TaNb2N3 (#8)
functional: PBEsol
electronic DOS in a window of about ±0.2 eV centered on the Fermi energy: 0.098 states/eV per atom

Mg2ZrO4 (#12)
functional: r2SCAN shifted to the HSE06 gap
E_onset (direct absorption, α = 1/μm): 6.07 eV
calculated E_onset − E_g: 0.51 eV
E_onset (direct absorption, α = 10/μm): 6.42 eV
direct absorption coefficient at 589 nm: 0.00 per μm
photovoltaic efficiency limit of a 0.5 μm film from direct optical transitions: 0.0 %

Ti2Nb2Cu3 (#156)
functional: r2SCAN
calculated VBM–CBM gap: 0.00 eV

La2Mn2Co15 (R-3m)
functional: r2SCAN + SOC
hardness parameter κ: 0.83
upper bound on (BH)_max: 415 kJ/m³
spin magnetisation: 1.44 T

Sr2LaAu (#99)
functional: r2SCAN
d ln μ/d ln V of the magnetic moment μ: 0.13
hydrostatic bulk modulus: 24.8 GPa

KPrTe4 (#125), calculated at 300 K
functional: r2SCAN+rVV10
lattice thermal conductivity κ_L: 1.3 W/(m K)
isotopically pure lattice thermal conductivity: 1.3 W/(m K)
κ_L at 100 nm grain size: 1.0 W/(m K)
lattice component of thermal diffusivity: 1.1 mm²/s
C_V/V: 1.16 MJ/(m³ K)
anharmonic phonon linewidth as a percentage of phonon frequency (weighted by heat capacity): 2.5

CsLiS (#187)
functional: PBEsol+D3(BJ)
calculated minimum direct band gap: 2.517 eV

Sr2MgGa3Sn4 (#115)
functional: r2SCAN
interband contribution to ε_2 at 0.5 eV: 42
interband contribution to ε_2 at 0.75 eV: 20
interband contribution to ε_2 at 1 eV: 18
interband contribution to ε_2 at 1.25 eV: 16
interband contribution to ε_2 at 1.5 eV: 18
interband contribution to ε_2 at 2 eV: 28